Simulation summary

BiSnAg (I4mm) was studied in r²SCAN+rVV10, where its E_form equals 0.15 eV atom⁻¹.

Within PBEsol, chalcopyrite InCuSe2 is found to have an E_form of -0.41 eV atom⁻¹. When it is measured, the formation enthalpy is -200 kJ/mol.